Computed values

crystal & symmetry & case & functional & volume [Å³ per atom] \\
\hline
ReNiB2 & Amm2 & - & HSE06 & 9.0 \\
tetragonal Ga2CuAuLa & P4/nmm & -0.5% (001) biaxial strain & PBEsol & 18.8 \\
CuCdGe3As5 & P1 & - & r2SCAN+rVV10 & 23.0 \\
tetragonal Co4MnGe6 & I-42m & - & SevenNet-l3i5 (machine-learned potential) & 14.7 \\